Computed values

NaCu3ZrSe2S2 (Cmm2) | DFT (r2SCAN) | unit cell volume: 396.5 Å³ | number of formula units Z: 2 | volume per atom: 22.03 Å³
iridium zinc boride Ir4ZnB3 (No. 47) | DFT (r2SCAN) | unit cell volume: 183.8 Å³ | number of formula units Z: 2
titanium iridium germanide Ti2IrGe2 (No. 128) | DFT (r2SCAN) | cell volume V: 305.3 Å³ | number of formula units Z: 4
NaHF2 (No. 140) | DFT (PBEsol) | unit-cell volume (16 atoms): 158.4 Å³ | volume per atom: 9.897 Å³
Co3MnO8 (P63mc) | r²SCAN+U | volume of the unit cell: 229.0 Å³ | number of formula units Z: 2 | volume per atom: 9.540 Å³
NiCu4 (C2/m) | MEAM (force field) | cell volume (10 atoms): 116.1 Å³
lutetium sulfide Lu2S3 (No. 62) | DFT (r2SCAN) | cell volume (20 atoms): 406.2 Å³
sodium zinc sulfide Na2Zn11S12 (No. 137) | r²SCAN+rVV10 | unit cell volume (50 atoms): 964.0 Å³